Task: estimate the HSE06 + spin-orbit coupling result for holes in Ba2Sc2(B2O5)(BO3)2 (space group C2/c).
Answer: S (300 K, doping 1e+18 cm⁻³) 675 uV/K, S (300 K, doping 1e+19 cm⁻³) 477 uV/K, S (300 K, doping 1e+20 cm⁻³) 280 uV/K and S (300 K, doping 1e+21 cm⁻³) 96 uV/K

Task: estimate the QSGW result for monoclinic SrGeAs2O8 (space group No. 12).
Answer: calculated band gap 7.15 eV

Task: estimate the DFT (r2SCAN) result for orthorhombic InSb(P2O7)2 (space group No. 33).
Answer: b-axis electron effective mass 1.0 mₑ, electron effective mass me* along the c direction 1.1 mₑ and electron effective mass along a 1.1 mₑ

Task: estimate the r²SCAN + spin-orbit coupling result for n-type conduction in rhombohedral zinc indium sulfide Zn2In2S5 (space group No. 160) (remark: The undoped crystal's own electrons and holes change the coefficient by 10 μV/K or more up to 10¹⁸ per cm³ at 600 K and up to 10¹⁹ at 900 K, and the second set's often at heavier doping and lower temperature too. Those values hang on the gap, and on giving electrons and holes the same relaxation time. r2SCAN usually makes a gap too narrow. HSE06 gives these bands a gap of 0.85 eV).
Answer: (S²σ/τ)_max at T = 900 K subject to abs(S) ≥ 100 μV/K 6.8 ×10¹⁰ W/(m K² s)